Simulation summary

formula	symmetry	theory	RPA underestimation of the cohesive energy [eV per atom]
chalcopyrite BeCN2	I-42d	derived from diffusion Monte Carlo on cohesion (with LDA's fixed nodes) and from the RPA on formation and cohesion (on r2SCAN's orbitals)	0.22